ZnGa2GeAs4 [I-42m], carriers: both by PBEsol, with HSE06's band energies -> magnitude of the thermoelectric power α for electron doping of 10¹⁸ cm⁻³ within that model 160 μV/K, m*_DOS (electrons, HSE06 bands) 0.09 mₑ, μ_h (best axis, full matrix elements) 660 cm²/(V s), basal-plane hole mobility (tetragonal, trigonal or hexagonal crystal) 570 cm²/(V s), μ_p ∥ c (uniaxial crystal) 660 cm²/(V s), hole weighted mobility μ_w (mobility × DOS mass^(3/2)) 150 cm²/(V s)